Computed values

DFT-r2SCAN run on orthorhombic Ca₂BiNbO₆ (Cmc2₁) (remark: signs depend on the cell's orientation) finished: piezoelectric constant e15 = -0.10 C m⁻², piezoelectric constant e24 = -0.31 C m⁻², piezoelectric constant e31 = 0.01 C m⁻², piezoelectric constant e32 = 0.47 C m⁻², piezoelectric constant e33 = -0.04 C m⁻²
r2SCAN+rVV10 run on a-As₃₁S₂₇Se₃₁Si₁₁ (remark: a learned potential made the glass) finished: average Born effective charge of As = 1.34 e, average Born effective charge of S = -1.37 e, average Born effective charge of Se = -1.07 e, average Born effective charge of Si = 2.52 e
DFT-r2SCAN run on cubic W₃Mn (Pm3̄n) finished: density of states at the Fermi level = 0.69 per eV per atom
DFT-r2SCAN run on cubic ordered Sc₃In₀.₅Ga₀.₅ (Fm3̄m) finished: formation energy = -0.35 eV per atom
r2SCAN+U run on CaFeO2Cl (C2/m) finished: band gap pressure coefficient = 2.5 meV/GPa, calculated ∂E_g/∂(ln V) = -0.17 eV, calculated hydrostatic deformation potential of the lowest direct gap (dE/d ln V) = -0.27 eV, logarithmic volume derivative of the magnetic moment = 0.06, bulk modulus (K) = 69.5 GPa
DFT-r2SCAN run on tetragonal W₂C (I4/mcm) finished: formation energy = 0.42 eV per atom; vs lab value: W2C (phase not stated): formation enthalpy -6.3 kcal/mol, or -0.0911 eV/atom (298 K, combustion calorimetry)
DFT-r2SCAN run on Y4GeSeS2 (P2/m) finished: centroid of the occupied Se 4p PDOS (E_F = 0) = -4.88 eV, S 3p PDOS per atom integrated over occupied states = 4.7, centroid of the occupied S 3p PDOS (E_F = 0) = -5.28 eV
DFT-r2SCAN run on orthorhombic PtS₂ (Pnma) finished: B/G = 1.97, compressional wave velocity = 4.37 km s⁻¹, v_t = 2.41 km s⁻¹, mean sound velocity v_m = 2.68 km s⁻¹, Debye temperature = 301 K, minimum lattice thermal conductivity κ_min = 0.73 W m-1 K-1
DFT-r2SCAN run on tetragonal Cu₄AgZn₈ (I4/mmm) finished: shear modulus = 52.3 GPa, Young's modulus = 135 GPa, Poisson's ratio = 0.29, calculated density = 8.25 g cm⁻³, bulk modulus (K) = 110 GPa, A^U = 0.41
DFT-r2SCAN run on Co3Cd on amorphous ZrO2 (remark: a learned potential made the glass; this method failed a lab check: effective work function on HfO₂) finished: effective work function (EWF) = 4.03 eV
r2SCAN+rVV10 run on orthorhombic La₃MgO (Cmmm) finished: formation energy = -1.28 eV per atom
DFT-r2SCAN run on orthorhombic Na₂CdCl₄ (Pbam) finished: magnetization M = 0.00 μB per atom
r2SCAN+rVV10 run on Pm3̄m CoGa(110)/Fm3̄m PbPo(110) interface (remark: this method failed a lab check: work of separation) finished: interface separation energy = 1.14 J/m²
DFT-PBEsol run on KRb3SeTe (R3m) finished: total (electronic + ionic) dielectric constant = 6.5
DFT-r2SCAN run on orthorhombic YSeBr (Pmmn) finished: bulk modulus = 18 GPa
r2SCAN+rVV10 run on Pb3In2Cl8 (C2/m) finished: In-site V_zz = -0.76 ×10²¹ V/m², EFG asymmetry (In) = 0.45, In quadrupolar coupling constant C_Q (absolute value) = 14.1 MHz, max. NQR freq. (In) = 2.32 MHz
DFT-r2SCAN run on LiNi2Si (Fm-3m), (210) surface, no spin finished: surface energy = 1.77 J/m²
DFT-r2SCAN run on orthorhombic CoPTe (Pca2₁) finished: average net Bader charge per Co atom = 0.22 e, average net Bader charge per P atom = -0.27 e, average net Bader charge per Te atom = 0.04 e
DFT-r2SCAN run on trigonal PbNi₂F₆ (P3̄1m) finished: max. atomic spin moment m_s = 1.753 μ_B
DFT-HSE06 run on monoclinic SrAuSbTe₃ (P2₁/m), (010)-oriented surface, t_film = 6.6 Å finished: surface energy = 0.33 J/m²
DFT-r2SCAN run on cubic Ti₂MnCo (Fm3̄m) finished: lightness (L*) = 80, a* (CIELAB colour) = 1, CIE b* = -4, C* value in CIELAB color space = 4
DFT-r2SCAN run on rhombohedral Ca₄Ce₃NpN₈ (R3̄m) finished: hull distance = 1 meV/atom, cohesive energy E_c = 5.45 eV per atom, calculated density = 6.19 g cm⁻³, formation energy with SOC = -1.521 eV per atom
r2SCAN with hybrid band edges run on amorphous Si0.7Al0.3O1.85 on GaN (remark: a learned potential made the glass; this method failed a lab check: barrier for electrons) finished: ΔE_c (insulator relative to the semiconductor) = 4.00 eV
r2SCAN+U run on rhombohedral Cu₃MgFe₂O₈ (R3̄m), neutral Cu vacancy (VCu), Cu-rich limit finished: unrelaxed defect formation energy = 3.92 eV, change in total magnetization = -1 μ_B